DFT results

## Br12 Cs4 K1 Mn3 (space group Im-3m)
r2SCAN+U+rVV10 results
energy above hull: 36 meV/atom
states at Fermi level: 0.32 per eV per atom
unenhanced Sommerfeld coefficient: 15.2 mJ/(mol K²)
density: 4.26 g/cm³

## Ag1 Au2 Ba4 (space group Pnma)
r2SCAN results
energy above hull: 26 meV/atom
cohesive energy: 3.07 eV/atom
states at Fermi level: 0.59 per eV per atom
unenhanced Sommerfeld coefficient: 9.80 mJ/(mol K²)
density: 6.01 g/cm³
formation energy with spin-orbit coupling: -0.515 eV/atom